crystal; space group; theory; remark; result
ordered Hf0.5Ti0.5WO4; Cmmm, no. 65; SevenNet-l3i5 (machine-learned potential); doubtful: it relaxed to a cell whose proportions differ from the given one's by over 8%; "unit-cell volume 288.0 Å³; number of atoms in the cell 24"
GaB2NSb2; P3m1, no. 156; AM05; -; "conventional cell volume 98.09 Å³; number of atoms in the cell 6; volume per atom 16.35 Å³"
KGeP; P63mc; r2SCAN+rVV10; -; cell volume (Z = 2) 148.3 Å³
BaMg(CO3)2; R-3; PBEsol; -; cell volume V (hexagonal axes, 30 atoms) 364.2 Å³
CaGeSe2; Pm, no. 6; r2SCAN+rVV10; -; unit cell volume (Z = 1) 100.2 Å³
FeCoIr2; I-4m2, no. 119; r2SCAN; -; unit-cell volume (Z = 2) 103.2 Å³
rock-salt ScS; Fm-3m; PBEsol; -; "unit cell volume 136.1 Å³; number of atoms in the cell 8"
Y3CuAg2; P4/mmm, no. 123; r2SCAN; -; unit cell volume (Z = 1) 136.8 Å³
Cs2FI; R-3m; PBE; -; "unit cell volume (hexagonal axes) 502.7 Å³; number of atoms in the cell 12; volume per atom 41.89 Å³"
Nb2Mo4IrPt; Pm, no. 6; PET-OMAD-S (machine-learned potential); -; "cell volume V 125.5 Å³; number of atoms in the cell 8"
In; Fm-3m, no. 225; LDA; -; "volume of the unit cell (4 atoms) 97.97 Å³; volume per atom 24.49 Å³"
BaSr6Au3; P21/m, no. 11; r2SCAN; -; "conventional cell volume (Z = 2) 846.8 Å³; volume per atom 42.34 Å³"
In4C2TeSe; R3m, no. 160; r2SCAN+D3(BJ); -; "unit-cell volume (hexagonal axes) 1119 Å³; number of formula units Z 6"
TaSi7C8; P3m1, no. 156; PET-OMat-S (machine-learned potential); -; "conventional cell volume 175.3 Å³; number of atoms in the cell 16"
Ta4Pd5Pt; Cmmm, no. 65; PBEsol; -; cell volume (Z = 2) 311.6 Å³
TaZrC2; C2/m, no. 12; PET-MAD-S 1.6 (machine-learned potential); -; cell volume (Z = 6) 289.2 Å³
Cs4Ca2MgZnAs4; I-42m; HSE06; -; "cell volume V 805.2 Å³; number of atoms in the cell 24"
PbMgSe2; Pmc21, no. 26; PBEsol; -; "volume of the unit cell 241.3 Å³; number of formula units Z 2"
perovskite CdTiO3; Pnma, no. 62; SevenNet-0 (machine-learned potential); -; unit cell volume (20 atoms) 227.3 Å³
TiMn4Ga; F-43m; r2SCAN; -; cell volume (Z = 4) 289.2 Å³
TaVO4; Cmmm, no. 65; CHGNet 0.3.0 (machine-learned potential); not the ground state; "unit cell volume 138.6 Å³; number of formula units Z 2"
Ca2BiTaO6; Amm2, no. 38; r2SCAN; -; cell volume V (20 atoms) 423.2 Å³
AlMo8; I4/mmm; SG4; -; "volume of the unit cell 274.6 Å³; number of formula units Z 2; volume per atom 15.25 Å³"
Mg2Cd2S3Te; R3m; PET-OMat-S (machine-learned potential); -; "volume of the conventional unit cell (hexagonal axes) 653.0 Å³; number of formula units Z 3"
FeAlTiTe4; P3m1, no. 156; r2SCAN; -; "unit cell volume 209.8 Å³; number of formula units Z 1"
NaTcF6; R-3, no. 148; r2SCAN; -; cell volume V (hexagonal axes, Z = 3) 355.2 Å³
kochkarite (PbBi4Te7); -; PET-OMAD-S+D3(BJ) (machine-learned potential); -; "unit cell volume (12 atoms) 378.9 Å³; volume per atom 31.58 Å³"
SrNi(CN)4·5H2O; C2/m, no. 12; r2SCAN+rVV10; -; "unit cell volume 1059 Å³; number of atoms in the cell 100"
GaAlP2; Pmc21; PBEsol; -; "volume of the unit cell 162.4 Å³; number of atoms in the cell 8"
HfTe4; P4/mcc, no. 124; r2SCAN+rVV10; -; "volume of the unit cell (Z = 2) 313.0 Å³; volume per atom 31.30 Å³"
Hg3Zn2CdSe3Te3; Cm; PET-MAD-S 1.6 (machine-learned potential); -; "unit-cell volume (24 atoms) 721.1 Å³; volume per atom 30.04 Å³"
hexagonal ZnIn2S4; P63mc, no. 186; HSE06+D3; -; volume of the conventional unit cell (14 atoms) 309.4 Å³